formula & symmetry & functional & total magnetic moment [μB per formula unit] \\
\hline
MoTeS & Pnnm & r²SCAN+rVV10 & 0.00 \\
CoAs$_2$O$_6$ & P-31m & r²SCANh & 0.00 \\